First-principles data

At the DFT-PBEsol level, CoF6W (space group R-3) shows a lowest Γ-point phonon frequency excluding acoustic modes (imaginary reported as negative) of 88.87 cm⁻¹.
According to r²SCAN+rVV10, NbSeTe3W (space group P3m1) has a lowest Γ-point phonon frequency excluding acoustic modes (imaginary reported as negative) of 21.14 cm⁻¹.
According to PET-OMat-S (machine-learned potential), N4Ti3W (space group Cmm2) has a lowest Γ-point phonon frequency excluding acoustic modes (imaginary reported as negative) of 239.2 cm⁻¹.
At the DFT-PBEsol level, Al4As5Ga (space group I-4) shows a lowest Γ-point phonon frequency excluding acoustic modes (imaginary reported as negative) of 98.30 cm⁻¹, a relative permittivity εr (electronic contribution, averaged over directions) of 10.18, a Tr(κL)/3 at 300 K of 38.59 W/(m·K), a κL perpendicular to c at 300 K of 39.08 W/(m·K), a κL,c(300 K) of 37.60 W/(m·K) and an average κL at 300 K (isotopically pure) of 38.87 W/(m·K).
According to HSE06+D3(BJ), In4SSe2Te (space group Cm) has a lowest Γ-point phonon frequency excluding acoustic modes (imaginary reported as negative) of 41.31 cm⁻¹.
According to DFT-r2SCAN, CuIn3Sb2Te2 (space group P-4m2) (-1% uniaxial strain along [100]) has a lowest Γ-point phonon frequency excluding acoustic modes (imaginary reported as negative) of 35.96 cm⁻¹.
According to PET-MAD-S 1.6+D3(BJ) (machine-learned potential), GeLiP (space group P3m1) has a lowest Γ-point phonon frequency excluding acoustic modes (imaginary reported as negative) of 134.0 cm⁻¹.
According to PET-OMat-S (machine-learned potential), Al2InSb4Sc (space group I-4) (on the lattice of InGaAl2Sb4) has a lowest Γ-point phonon frequency excluding acoustic modes (imaginary reported as negative) of 38.15 cm⁻¹.
At the LC-ωPBE level, Al2Sc3N5 (space group C2/m) shows a lowest Γ-point phonon frequency excluding acoustic modes (imaginary reported as negative) of 174.0 cm⁻¹.
At the PET-OMAD-S (machine-learned potential) level, Pd7Tl (space group I4/mmm) shows a lowest Γ-point phonon frequency excluding acoustic modes (imaginary reported as negative) of 86.20 cm⁻¹.
At the PET-MAD-S 1.6 (machine-learned potential) level, ScZrCu2Ga2 (space group P-6m2) shows a lowest Γ-point phonon frequency excluding acoustic modes (imaginary reported as negative) of 115.3 cm⁻¹.
According to rVV10, HfS3TeZr (space group P3m1) has a lowest Γ-point phonon frequency excluding acoustic modes (imaginary reported as negative) of 17.98 cm⁻¹.
According to PET-MAD-S 1.6 (machine-learned potential), WMo4Ge3 (space group I4/mcm) has a lowest Γ-point phonon frequency excluding acoustic modes (imaginary reported as negative) of 90.70 cm⁻¹.
At the DFT-HSE06 level, InGa2Al2As5 (space group I-4m2) shows a lowest Γ-point phonon frequency excluding acoustic modes (imaginary reported as negative) of 55.05 cm⁻¹.
According to DFT-PBEsol, Ca2PdZn2 (space group Immm) has a lowest Γ-point phonon frequency excluding acoustic modes (imaginary reported as negative) of 73.44 cm⁻¹, a λ of 0.372 and an electronic MFP λe (T = 300 K) of 7.584 nm.
At the optB88-vdW level, La2Rh (space group R-3m) shows a lowest Γ-point phonon frequency excluding acoustic modes (imaginary reported as negative) of 79.03 cm⁻¹.